Simulation summary

Crystal	Symmetry	Case	Theory	Remark	Result
double perovskite Ba2MoO6Zn	-	cobalt-on-zinc substitution, in the growth that favours it most	r2SCAN with HSE06 band edges	further charges may be stable	formation energy for E_F in the middle of the band gap -0.24 eV
trigonal F6InKZr	#163	-	r2SCAN shifted to the HSE06 gap	-	refractive index for 589 nm light polarised normal to the c axis 1.61; real part of the refractive index for E ∥ c at 589 nm 1.66
tetragonal CdO6PaPu	#102	-	r²SCAN	-	net magnetic moment μ 0.00 μ_B/atom
BiSbTe3	R3m	-	r2SCAN+rVV10	-	number of 5s electrons per tellurium atom in filled states 1.9; centroid of the occupied Te 5s PDOS (E_VBM = 0) -11.08 eV; number of 5p electrons per tellurium atom in filled states 4.3; centroid of the occupied Te 5p PDOS (E_VBM = 0) -2.57 eV
tetragonal thallium metaborate	#76	B 1s level, reference: ZrB2, in space group 191	r²SCAN	-	binding energy relative to the valence band maximum 189.47 eV; BE shift 1.57 eV; initial-state contribution to the binding energy shift -1.08 eV; core-level shift due to final-state effects 2.65 eV
AlCl6Rh	-	platinum-on-rhodium substitution in a sheet, 1 in 4	GGA-PBEsol	-	ionization energy 5.83 eV
Mg2HgCdSe4	I-42m	Li on Hg's site	r2SCAN+rVV10 with HSE06 band edges	further charges may be stable	zero-phonon line for electron capture in charge state 0 1.60 eV; relaxation energy for electron capture in charge state 0 0.64 eV; average vibrational quantum for electron capture by a centre of charge 0 23 meV; Huang–Rhys factor S (lower bound, electron capture, q = 0) 27.4; classical barrier for nonradiative electron capture in the 0 charge state 0.36 eV; luminescence band maximum for radiative capture of an electron by the defect with charge 0 0.97 eV
trigonal F6LiScSr	#163	-	r2SCAN shifted to the HSE06 gap	-	photon energy at which the direct absorption coefficient reaches 1 μm⁻¹ 9.82 eV; calculated offset of the absorption onset above the band gap 0.04 eV; photon energy at which the direct absorption coefficient reaches 10 μm⁻¹ 9.88 eV; absorption coefficient at 589 nm from direct transitions 0.00 per μm; η_max of an ideal 0.5 μm thick solar cell (direct transitions only) 0.0 %
orthorhombic sodium magnesium fluoride	#63	conduction electrons	r2SCAN with spin–orbit coupling	-	Seebeck coefficient at 600 K and a carrier concentration of 1e+18 cm⁻³ -505 μV/K; Seebeck coefficient at 600 K and a carrier concentration of 1e+19 cm⁻³ -309 μV/K; Seebeck coefficient at 600 K and a carrier concentration of 1e+20 cm⁻³ -132 μV/K
(010) monoclinic ordered SrTe0.75Se0.25 surface	#13	terminated by Sr2TeSe over Sr2Te2	r2SCAN+rVV10	-	shift of the outer Te atoms toward the vacuum, relative to the slab midplane 0.21 angstrom; shift of the outer Se atoms toward the vacuum, relative to the slab midplane -0.17 angstrom; shift of the outer Sr atoms toward the vacuum, relative to the slab midplane -0.20 angstrom
monoclinic Ba2H6MnO6	#14	-	r2SCAN+U	-	formation energy -1.84 eV atom⁻¹
monoclinic Al2MnO24P6Sb2	#14	-	r2SCAN+U	-	magnitude of the spin contribution to the manganese magnetic moment in the presence of SOC 4.33 μB; net spin magnetic moment including spin–orbit interaction 5.00 μB per formula unit
C-for-P substitution at the Au/InP interface, Au(001) on InP(001)	-	1.43×10¹⁴ per cm²	r²SCAN	a lone dopant may differ; an idealized interface; this method failed its lab check on Si and Ge	change in electron barrier height upon doping 0.23 eV
Ag5AsS5	C2/m	-	r²SCAN	-	imaginary part of the interband dielectric function at 0.5 eV 39; imaginary part of the interband dielectric function at 0.75 eV 19; imaginary part of the interband dielectric function at 1 eV 11; imaginary part of the interband dielectric function at 1.25 eV 6.5; imaginary part of the interband dielectric function at 1.5 eV 6.0; imaginary part of the interband dielectric function at 2 eV 5.8
orthorhombic TaW3	#71	-	HSE	-	lowest zone-centre optic mode frequency (negative when imaginary) 153.7 1/cm
YPd9Zn2	P4/mmm	-	r²SCAN	-	L* value 79; a* value -2; b* value -6; CIE 1976 a,b chroma 6
tetragonal AlFe4	#87	-	r²SCAN	has imaginary modes	most negative phonon frequency -64 1/cm; highest phonon frequency ω_max 369 1/cm
rhombohedral HfNa3O8Sc3	#166	-	r²SCAN	-	volume per atom 12.7 Å³/atom
NaLa2FeO6	R-3	neutral H interstitial, 30-atom cell	r2SCAN+rVV10	-	total spin magnetic moment of the cell 8 μB; maximum site-projected spin moment 2.411 μB
rhombohedral Co2Ni3Pt5Si5	#160	-	r²SCAN	-	volume per atom 14.2 Å³/atom
rhombohedral AlBiO6Zn2	#146	-3% biaxial strain in the (11-20) plane, other dimensions held	r²SCAN	-	lowest zone-centre optic mode frequency (negative when imaginary) 142.7 1/cm; relative permittivity ε_r (electronic contribution, averaged over directions) 4.822; direction-averaged n(0) 2.196
HoGaO3	Pnma	-	r2SCAN+rVV10	-	K_0 212 GPa
Tl2HfI4Br2	C2/m	-	r2SCAN+rVV10	-	formation energy -1.06 eV atom⁻¹
orthorhombic BiInS4Zn	#74	-	r2SCAN with spin–orbit coupling	The undoped crystal's own electrons and holes change the coefficient by 10 μV/K or more up to 10¹⁹ per cm³ at 900 K, and the second set's often at heavier doping and lower temperature too. Those values hang on the gap, and on giving electrons and holes the same relaxation time. r2SCAN usually makes a gap too narrow. HSE06 gives these bands a gap of 1.20 eV	relaxation-time-normalized electrical conductivity of the undoped crystal at 600 K 0.0038 ×10¹⁸ per Ω m s; relaxation-time-normalized electrical conductivity of the undoped crystal at 900 K 0.089 ×10¹⁸ per Ω m s
tetragonal As4Pt3Sr2Zn	#115	-	HSE	-	calculated E_g^SOC 0.00 eV
LaGa2Al6	P4/mmm	-	r²SCAN	-	magnitude of the Ga quadrupole coupling constant 8.33 MHz; highest nuclear quadrupole resonance frequency of gallium 4.16 MHz
ordered Hf0.5Zr0.5O2	#7	pair made of a gallium-on-hafnium substitution and a titanium-on-hafnium substitution, an ordered alloy	r²SCAN	-	ε(1-/0) − E_v 0.31 eV; ε(2-/1-) − E_v 3.52 eV; ε(3-/2-) − E_v 4.33 eV
monoclinic BCs2KP2	#12	at 300 K	r2SCAN+rVV10	-	lattice thermal conductivity (k_L) 0.47 W/m-K; isotopically pure κ_ph 0.47 W/m-K; lattice thermal conductivity at a grain size of 100 nm 0.41 W/m-K; thermal diffusivity of the lattice 0.44 mm²/s; volumetric specific heat at constant volume 1.07 MJ/(m³ K)
orthorhombic AuCuMgRh	#47	-	r²SCAN	-	d_NN(Cu–Au) 2.68 angstrom; d_NN(Mg–Rh) 2.68 angstrom
orthorhombic La2O5Zr	#62	hole carriers	r2SCAN with spin–orbit coupling	-	maximum PF/τ at 300 K 9.5 ×10¹⁰ W/(m K² s)
EuPtAl2Ge	I4mm	-	r²SCAN	-	magnitude of the Al quadrupole coupling constant 10.2 MHz; highest nuclear quadrupole resonance frequency of aluminum 2.93 MHz
monoclinic Ag4Al7	#8	-	r²SCAN	-	volume per atom 16.5 Å³/atom